{"compound": "TiBaAs2", "space_group": "No. 194", "method": "r2SCAN meta-GGA", "unit-cell volume (8 atoms) [Å³]": 197.2}
{"compound": "BaAu2Si2", "space_group": "Fmmm", "method": "HSE06 hybrid DFT", "unit-cell volume (20 atoms) [Å³]": 423.5, "volume per atom [Å³]": 21.17}
{"compound": "InAgLi2", "space_group": "No. 216", "method": "AM05", "unit-cell volume [Å³]": 277.1, "number of atoms in the cell": 16}
{"compound": "Mg4SSe3", "space_group": "No. 160", "method": "DFT (PBEsol)", "unit-cell volume (hexagonal axes) [Å³]": 605.0, "number of formula units Z": 3}
{"compound": "ThNa2As2", "space_group": "No. 164", "method": "r2SCAN+SOC", "unit-cell volume (5 atoms) [Å³]": 131.7}
{"compound": "MnMg2N2", "space_group": "No. 139", "method": "r2SCAN+rVV10", "unit-cell volume (10 atoms) [Å³]": 162.1}
{"compound": "geversite (PtSb2)", "method": "r2SCAN+rVV10", "unit-cell volume [Å³]": 271.9, "number of formula units Z": 4, "volume per atom [Å³]": 22.66}
{"compound": "Pr3Ni", "space_group": "Pnma", "method": "r2SCAN meta-GGA", "unit-cell volume (Z = 4) [Å³]": 474.2, "volume per atom [Å³]": 29.64}
{"compound": "Co3TaTi4", "space_group": "No. 123", "method": "HSE06 hybrid DFT", "unit-cell volume [Å³]": 111.6, "number of atoms in the cell": 8, "volume per atom [Å³]": 13.95}
{"compound": "CsAgPb3", "space_group": "I4mm", "method": "r2SCAN meta-GGA", "unit-cell volume (Z = 2) [Å³]": 339.9}
{"compound": "SnPtS", "space_group": "No. 198", "method": "CHGNet 0.3.0 (machine-learned potential)", "unit-cell volume (Z = 4) [Å³]": 241.8}
{"compound": "SnSi4", "space_group": "No. 119", "method": "DFT (PBEsol)", "unit-cell volume [Å³]": 450.6, "number of formula units Z": 4}
{"compound": "CdTe", "space_group": "No. 136", "method": "Stillinger-Weber (force field)", "unit-cell volume (8 atoms) [Å³]": 294.6, "volume per atom [Å³]": 36.83}
{"compound": "TiMnSi2", "space_group": "Pmn21", "method": "DFT (PBEsol)", "unit-cell volume (Z = 2) [Å³]": 103.3}
{"compound": "Ag2CdPbTe4", "space_group": "I-42m", "method": "DFT (PBEsol)", "unit-cell volume [Å³]": 537.9, "number of atoms in the cell": 16}
{"compound": "AuIr", "space_group": "No. 221", "method": "BLYP", "remark": "doubtful", "unit-cell volume (2 atoms) [Å³]": 34.22, "volume per atom [Å³]": 17.11}
{"compound": "MoVScO7", "space_group": "No. 62", "method": "r2SCAN+rVV10", "unit-cell volume (40 atoms) [Å³]": 736.0}
{"compound": "HfInPSe6", "space_group": "No. 11", "method": "r2SCAN+rVV10", "unit-cell volume [Å³]": 1932, "number of formula units Z": 8}
{"compound": "SnSi7", "space_group": "No. 8", "method": "r2SCAN meta-GGA", "unit-cell volume [Å³]": 347.2, "number of formula units Z": 2}
{"compound": "Ba2Ca2Li3MgZn4", "space_group": "Pm", "method": "DFT (PBE)", "unit-cell volume [Å³]": 308.3, "number of formula units Z": 1}
{"compound": "TiScLiB6", "space_group": "No. 183", "method": "r2SCAN meta-GGA", "unit-cell volume [Å³]": 83.16, "number of atoms in the cell": 9}
{"compound": "Ta2AlTiC4", "space_group": "No. 10", "method": "r2SCAN+D3(BJ)+SOC", "unit-cell volume (Z = 1) [Å³]": 83.28}
{"compound": "SnTaSe4", "space_group": "No. 10", "method": "PBE+D3(BJ)", "unit-cell volume [Å³]": 145.3, "number of formula units Z": 1}
{"compound": "Al5NiPtRu3", "space_group": "No. 99", "method": "HSE06 hybrid DFT", "unit-cell volume [Å³]": 130.9, "number of atoms in the cell": 10}
{"compound": "Al4RhIr3", "space_group": "No. 229", "method": "r2SCAN meta-GGA", "unit-cell volume (16 atoms) [Å³]": 214.0}
{"compound": "Ga3AlYSr", "space_group": "No. 160", "method": "r2SCAN meta-GGA", "unit-cell volume (hexagonal axes) [Å³]": 376.5, "number of atoms in the cell": 18, "volume per atom [Å³]": 20.92}
{"compound": "Ru", "space_group": "Im-3m", "method": "SevenNet-l3i5 (machine-learned potential)", "unit-cell volume (2 atoms) [Å³]": 27.66}
{"compound": "Bi2Sn3AuCa3", "space_group": "No. 189", "method": "r2SCAN+rVV10", "unit-cell volume (9 atoms) [Å³]": 253.6, "volume per atom [Å³]": 28.18}
{"compound": "CoTa", "space_group": "No. 63", "method": "r2SCAN+rVV10", "unit-cell volume (24 atoms) [Å³]": 330.0}
{"compound": "V2O5", "space_group": "No. 139", "method": "SevenNet-l3i5 (machine-learned potential)", "unit-cell volume [Å³]": 226.3, "number of atoms in the cell": 14}
{"compound": "AlGaPt2Sr", "space_group": "No. 119", "method": "r2SCAN meta-GGA", "unit-cell volume [Å³]": 199.3, "number of formula units Z": 2}
{"compound": "Sn2PdCa", "space_group": "No. 63", "method": "r2SCAN meta-GGA", "unit-cell volume (16 atoms) [Å³]": 371.8}